Computed values

| crystal | method | shortest distance across the interface [Å] | potential step due to the interface dipole [eV] |
|---|---|---|---|
| Fm-3m LaSe(100) on I-4 ZnIn2Te4(100) | r2SCAN+rVV10 | 3.22 | -2.58 |